Computed values

At the r2SCAN level, YbNp(PO4)2 (#5) shows a cell volume per atom of 12.4 Å^3/atom.